Simulation summary

## SrLaPt₂Ge₄ (Amm2)
r²SCAN results
average Bader charge of Sr: 1.41 e
average Bader charge of La: 1.59 e
average Bader charge of Pt: -1.25 e
average Bader charge of Ge: -0.13 e

## PdRhTe₄ (P2/m)
r²SCAN+rVV10 results
optical absorption per unit volume of a small spherical particle in water between 400 and 700 nm: 15 μm²/μm³
optical absorption per unit volume of a small spherical particle in water between 700 and 1350 nm: 4.2 μm²/μm³

## CrPd₂Ni₃P₃ (Amm2)
PBEsol+SOC results
density of states within about 0.4 eV of the Fermi energy: 0.484 states/eV per atom
maximum site-projected spin moment: 1.891 μB
largest magnitude of the atomic orbital moment μL: 0.012 μB

## MgZn₂O₃ (P-3m1), neutral Mg vacancy (V_Mg), 48-atom cell, chemical potentials of the pure elements
GGA-PBEsol results
ΔEf: 7.38 eV

## PdNb₃S₆ (P6₃22)
r²SCAN results
theoretical band gap: 0.00 eV

## lithium fluoride (100) grown on hexagonal molybdenum disulfide (0001), fit 2
r²SCAN+rVV10 results
separation work: 0.306 J/m^2
shortest nearest-neighbor distance across the interface: 2.95 Å
dipole-induced potential shift at the interface: -0.202 eV

## CaMg₂Ga₆ (P6/mmm)
r²SCAN results
Ca 3d PDOS at EF (states/eV/Ca atom): 0.41
Ga 4s PDOS at EF (states/eV/Ga atom): 0.060
Ga 4p PDOS at EF (states/eV/Ga atom): 0.33

## Lu₃CuO₆ (P-1), T/K = 300
r²SCAN results
50% thermal conductivity accumulation frequency: 44 cm-1
90% thermal conductivity accumulation frequency: 155 cm-1

## TaOI2 (C2/m), N on O's site
r²SCAN+rVV10 with HSE06 band edges results
number of unpaired electrons in the 0 charge state: 1
number of unpaired electrons in the -1 charge state: 0.00

## Ag₂FeGeSe₄ (Pmn2₁)
r²SCAN results
shear modulus: 15.6 GPa
elastic modulus: 42.6 GPa
Poisson's ratio (μ): 0.37
crystallographic density Dx: 5.53 g/cm^3
B: 52.7 GPa
universal elastic anisotropy index: 0.48

## Sr₂MgAsP (Cmc2₁), mobile holes (h⁺)
HSE06 with spin–orbit coupling results
Seebeck coefficient (1e+18 cm⁻³ doping, 900 K): 655 μV/K
Seebeck coefficient (1e+19 cm⁻³ doping, 900 K): 458 μV/K
Seebeck coefficient (1e+20 cm⁻³ doping, 900 K): 268 μV/K
Seebeck coefficient (1e+21 cm⁻³ doping, 900 K): 120 μV/K

## BaHfN₂ (P4/nmm), substitutional vanadium on the Hf site
r²SCAN with HSE06 band edges results
photoluminescence linewidth at room temperature for recombination of a valence-band hole with the defect in charge state 0: 0.46 eV

## BaSrOCl₂ (C2/m)
HSE06 results
theoretical direct band gap: 5.03 eV

## Ta₉VGe₆ (Amm2), neutral antisite Ta on the Ge sublattice (Ta_Ge) (site 1 of 4), 32-atom cell, chemical potentials of the pure elements
GGA-PBEsol results
ΔEf: 2.39 eV

## W₂SeS₃ (P-6m2)
r²SCAN and r²SCAN+rVV10 results
ordinary index of refraction no (E ⊥ c): 3.697
n (E ∥ c): 2.383

## LaRh5 (Imma)
r²SCAN results
free-carrier plasma energy without interband screening: 3.19 eV
lowest unscreened intraband plasma energy over electric-field directions: 3.14 eV
lowest bulk plasmon energy: 9.91 eV
LSPR quality factor −ε′/ε″ (λ = 633 nm): 0.40
solar-weighted absorptance of an optically thick sample: 30 %
daylight transmittance of a 10 nm film: 15 %

## Rb2Cd2F4BrCl (I4mm), at 0.5 GPa
TASK results
theoretical Eg^dir: 5.434 eV

## Ca₂TeSe (R-3m), T/K = 300
r²SCAN+rVV10 results
κL,a: 6.6 W/mK
lattice contribution to the b-axis thermal conductivity: 6.6 W/mK
LTC along the c-axis: 7.1 W/mK

## SrY₂F₈ (C2/m)
r²SCAN results
threshold energy for strong absorption (10 per micrometer): 9.098 eV
R(589 nm): 4.686 %
refractive index at 589 nm: 1.553
imaginary part of the refractive index at 589 nm: 0.000
refractive index at 193 nm: 1.676
imaginary part of the refractive index at 193 nm: 0.000

## spherocobaltite (CoCO₃), (10-14) surface plane, O-terminated, with CoCO beneath, from the bulk band edges
r²SCAN+U results
surface ionisation energy: 6.88 eV

## RbVCl₃ (P6₃/mmc)
r²SCAN+U+rVV10 results
magnetization M: 0.00 μ_B/atom

## Sr₂NiReO₆ (I4/m)
r²SCAN+U results
Ni NQCC (absolute value): 1.17 MHz
highest Ni NQR frequency: 0.587 MHz
zz component of the Re electric-field-gradient tensor in its principal axis system: -5.66 ×10²¹ V/m²
Re quadrupolar asymmetry parameter ηQ: 0.00
Re NQCC (absolute value): 266 MHz
highest Re NQR frequency: 79.7 MHz

## BaMoOF₄ (Pbcm)
HSE06 results
theoretical direct band gap: 1.55 eV

## Ta₂TiMoP₄ (Pmm2)
GGA-PBEsol results
lowest optical phonon frequency at Γ (imaginary shown as negative): 121.1 cm-1

## Sr₃CaTe₄ (Cmmm)
r²SCAN with spin–orbit coupling results
r2SCAN+SOC band gap: 1.79 eV

## Y₈GeTe₄Se₃ (R-3m)
r²SCAN+rVV10 results
zz component of the Ge electric-field-gradient tensor in its principal axis system: 0.16 ×10²¹ V/m²
Ge quadrupolar asymmetry parameter ηQ: 0.00
Ge NQCC (absolute value): 0.744 MHz
highest Ge NQR frequency: 0.124 MHz
zz component of the Se electric-field-gradient tensor in its principal axis system: 1.27 ×10²¹ V/m²
Se quadrupolar asymmetry parameter ηQ: 0.45

## (Bi₀.₇₃₃₅Ga₀.₂₆₆₅)₂Te₃ (R-3m), disordered solid solution
r²SCAN+rVV10 results
remark: The cell didn't keep the structure that is given, since its atoms moved up to 1.1 Å from their sites, so its values are those of a distorted form
formation energy per atom: -0.25 eV/atom

## BiGaAsO₆ (P-31c)
r²SCAN results
real part of the dielectric constant at a wavelength of 633 nm: 3.5
imaginary relative permittivity (2nk) at 633 nm: 3.0

## Hf₄BP₃ (Pm-3m), at a pressure of 6 GPa
HSE06 results
density of states within about 0.2 eV of the Fermi energy: 0.219 states/eV per atom

## CuRuO(AsO₄) (P-1)
r²SCAN results
second-order elastic constant C44: 69.8 GPa
second-order elastic constant C55: 63.9 GPa
second-order elastic constant C66: 51.5 GPa
second-order elastic constant C14: 11.8 GPa
second-order elastic constant C15: 32.7 GPa
second-order elastic constant C16: -26.5 GPa

## Ag4In2Ga5 (Immm)
r²SCAN results
L*: 92
a*: 0.00
b*: 0.00
CIELAB chroma: 0.00

## lanthanum oxyfluoride (001) grown on copper niobium selenide (100)
r²SCAN+rVV10 results
shortest nearest-neighbor distance across the interface: 1.95 Å